DFT-HSE06 predicts that a random alloy of Sc0.75Y0.25AlO3 (space group Pnma) has a gap from the valence-band maximum to the conduction-band edge at zone-boundary k = (0, 0.5, 0.5) of 6.66 eV, a band gap from the valence band maximum to the conduction band edge near k = (0, 0, 0.27) of 6.67 eV, a band gap from the valence band maximum to the conduction band edge near k = (0, 0.43, 0) of 6.68 eV, a band gap from the valence band maximum to the conduction band edge near k = (0, 0, 0.13) of 6.75 eV, a band gap from the valence band maximum to the conduction band edge near k = (0.33, 0, 0) of 6.77 eV and a gap from the valence-band maximum to the conduction-band edge at zone-boundary k = (0.5, 0, 0) of 6.78 eV. DFT-HSE06 predicts that the random-alloy phase of Y<sub>0.375</sub>Sc<sub>0.625</sub>VO<sub>4</sub> (space group I4<sub>1</sub>/amd, #141) has a band gap from the valence band maximum to the conduction band edge near k = (0, 0, 0.19) of 4.41 eV. DFT-HSE06 predicts that the random-alloy phase of Cu<sub>2</sub>ZnSn<sub>0.5</sub>Ge<sub>0.5</sub>S<sub>4</sub> (space group I-4, #82) has a gap from the valence-band maximum to the conduction-band edge at zone-boundary k = (0.5, 0.5, 0) of 1.86 eV. DFT-HSE06 gives the random-alloy phase of Mo<sub>0.262</sub>W<sub>0.738</sub>S<sub>2</sub> (space group P6<sub>3</sub>/mmc, #194) an energy separation between the VBM and the lowest conduction band at the K point of 1.61 eV.